Calculated properties

Within r2SCAN meta-GGA, Mg2La [#194] is found to have a mean Bader charge (La) of 0.76 e and a mean Bader charge (Mg) of -0.38 e.